- ZnGa2S4 [Aem2]: PET-OMAD-S (machine-learned potential) unit cell volume 571.7 Å³, number of atoms in the cell 28, volume per atom 20.42 Å³
- Ga₃ScO₆ [R3]: WC unit cell volume (hexagonal axes) 310.6 Å³, number of formula units Z 3
- Ga₂Al₄IrCe [P4/mmm]: DFT (r2SCAN) unit cell volume (8 atoms) 146.1 Å³
- Zn₃Ag₅ [P2/m]: r2SCAN+rVV10 unit cell volume (8 atoms) 125.8 Å³
- CsInO2 [R-3m]: r2SCAN+rVV10 unit cell volume (hexagonal axes) 200.9 Å³, number of atoms in the cell 12
- ScGaC₃N₆ [P-6c2]: DFT (r2SCAN) unit cell volume 271.5 Å³, number of atoms in the cell 22, volume per atom 12.34 Å³
- In₅PAs₄ [I-4m2]: LAK unit cell volume 585.3 Å³, number of formula units Z 2
- Ta₂BP [P6₃/mmc]: DFT (r2SCAN) unit cell volume 111.7 Å³, number of atoms in the cell 8, volume per atom 13.96 Å³
- Pt2RhAl [P4/mmm]: DFT (r2SCAN) unit cell volume 57.39 Å³, number of atoms in the cell 4
- Fe2Co3PtNi2 [Cmmm]: EAM (force field) unit cell volume 182.6 Å³, number of atoms in the cell 16, volume per atom 11.41 Å³
- CuZnSi [F-43m]: SevenNet-l3i5 (machine-learned potential) unit cell volume 185.8 Å³, number of atoms in the cell 12
- Mn₂VTiS₈ [P1]: r2SCAN+rVV10 unit cell volume (24 atoms) 442.3 Å³
- CoF₄ [Cccm]: r2SCAN+U unit cell volume 282.0 Å³, number of formula units Z 4, volume per atom 14.10 Å³
- zinc-blende BiIn: DFT (PBEsol) unit cell volume (Z = 4) 303.1 Å³, volume per atom 37.89 Å³
- W2CuSn [Pm]: DFT (r2SCAN) unit cell volume (80 atoms) 1468 Å³, volume per atom 18.35 Å³
- PbMgFeH6 [F-43m]: DFT (PBEsol) unit cell volume 327.7 Å³, number of formula units Z 4
- AlInS₃ [R-3]: SevenNet-0 (machine-learned potential) unit cell volume (hexagonal axes) 602.6 Å³, number of atoms in the cell 30
- PtNi2Ge4 [R-3m]: DFT (r2SCAN) unit cell volume (hexagonal axes) 320.5 Å³, number of formula units Z 3
- HfNbRuCu [Pmmm]: MACE-MPA-0 (machine-learned potential) unit cell volume (Z = 1) 64.99 Å³
- TlHgCs [Pnma]: DFT (r2SCAN) unit cell volume 459.4 Å³, number of atoms in the cell 12
- InAu₂Tb₂ [P4/mbm]: r2SCAN+rVV10 unit cell volume 230.5 Å³, number of atoms in the cell 10
- FeV₃Ta₂ [R-3m]: hybrid DFT (HSE06) unit cell volume (hexagonal axes, Z = 3) 255.5 Å³
- AgPd₄Ca [F-43m]: DFT (r2SCAN) unit cell volume 422.6 Å³, number of formula units Z 4, volume per atom 17.61 Å³
- Mg₃N₂ [R-3c]: DFT (r2SCAN) unit cell volume (hexagonal axes) 358.7 Å³, number of atoms in the cell 30, volume per atom 11.96 Å³